Computed values

Within GGA-PBEsol, InBiO4 (Cmmm) is found to have a cell volume of 161.1 Å³ and a number of atoms in the cell of 12.
Within GGA-PBE, MnPd<sub>4</sub> (I4/mmm, No. 139) is found to have a cell volume (10 atoms) of 151.9 Å³.
wurtzite GaSb was studied in r²SCAN, where its cell volume equals 115.3 Å³ and its number of atoms in the cell equals 4.
Within r²SCAN, Ba2ZrRuO6 (Fm-3m) is found to have a cell volume (40 atoms) of 550.4 Å³.
Within r²SCAN, Ba<sub>2</sub>CdAs<sub>2</sub> (I4/mmm, No. 139) is found to have a cell volume (10 atoms) of 383.4 Å³.
K<sub>2</sub>Ir<sub>8</sub>BeAl<sub>5</sub>Ge<sub>2</sub> (I4/mmm, No. 139) was studied in r2SCAN+rVV10, where its cell volume (Z = 2) equals 594.7 Å³.
Within GGA-PBEsol, CaV<sub>2</sub>O<sub>4</sub> (Fd-3m, No. 227) is found to have a cell volume (Z = 8) of 656.7 Å³.
K<sub>2</sub>Ca<sub>2</sub>Cl<sub>5</sub>Br (Cmmm, No. 65) was studied in rev-vdW-DF2, where its cell volume equals 630.9 Å³, its number of formula units Z equals 2 and its volume per atom equals 31.54 Å³.
Rb<sub>3</sub>Sr<sub>2</sub>PaS<sub>6</sub> (C2/m, No. 12) was studied in r2SCAN+rVV10, where its cell volume (Z = 2) equals 709.2 Å³ and its volume per atom equals 29.55 Å³.
As<sub>2</sub>OS<sub>2</sub> (Cmc2<sub>1</sub>, No. 36) was studied in rVV10, where its cell volume equals 408.2 Å³ and its number of atoms in the cell equals 20.
Within PET-MAD-S 1.6 (machine-learned potential), Sc<sub>2</sub>HfPd<sub>3</sub>Ge<sub>3</sub> (Amm2, No. 38) is found to have a cell volume of 305.1 Å³ and a number of atoms in the cell of 18.
LaAg<sub>2</sub>AlIn (P4/mmm, No. 123) was studied in vdW-DF3-opt1, where its cell volume equals 225.4 Å³, its number of atoms in the cell equals 10 and its volume per atom equals 22.54 Å³.
Sn<sub>3</sub>Ge<sub>2</sub>Si<sub>3</sub> (P3m1, No. 156) was studied in GFN1-xTB (tight binding), where its cell volume (8 atoms) equals 210.5 Å³.
TiNb<sub>2</sub>Ni<sub>3</sub> (P4/mmm, No. 123) was studied in r2SCAN+rVV10, where its cell volume equals 81.67 Å³, its number of formula units Z equals 1 and its volume per atom equals 13.61 Å³.
Within r²SCAN, In<sub>4</sub>PAs<sub>3</sub> (Pmm2, No. 25) is found to have a cell volume of 222.2 Å³ and a number of atoms in the cell of 8.
Within r²SCAN, Mn<sub>4</sub>CuGa<sub>3</sub> (I4/mmm, No. 139) is found to have a cell volume of 226.9 Å³ and a number of formula units Z of 2.